r²SCAN run on CrN3W2 (P-6m2) (remark: not the ground state) finished: net moment per formula unit = 2.60 μB